First-principles data

crystal, symmetry, theory, result
NbO5V, "Pm, monoclinic", PBEsol, conventional cell volume (7 atoms) 85.90 Å³
tetragonal BTO, "P4mm, tetragonal", PBEsol, volume of the unit cell 63.28 Å³; number of atoms in the cell 5; volume per atom 12.66 Å³
Ba2I2MgS2, "I4/mmm, tetragonal", PET-MAD-S 1.6 (machine-learned potential), unit cell volume 449.9 Å³; number of formula units Z 2; volume per atom 32.13 Å³
Ga2HfPd8, "C2/m, monoclinic", r²SCAN, cell volume V (22 atoms) 334.8 Å³